Q: What does MACE-MPA-0 (machine-learned potential) give for intermetallic IrRu2 [#71]?
A: The cell volume is 85.24 Å³ and the number of formula units Z is 2.